Calculated properties

Compound, Symmetry, Case, Functional, Remark, Unpaired-spin count for q = +2, Unpaired-spin count for q = +1
Ba₂Ga₆O₁₁, #58, Baᵢ, r²SCAN with HSE06 band edges, further charges may be stable, 0.00, 1